Compound  Symmetry  Case  Method  Number of unpaired electrons in the +3 charge state  Number of unpaired electrons in the +1 charge state  Number of unpaired electrons in the 0 charge state  Number of unpaired electrons in the -1 charge state
P2Te2O9  Cc  N on O's site, site 4a at 0.48 0.11 0.39  r2SCAN with HSE06 band edges  0.00  0.00  1  0.00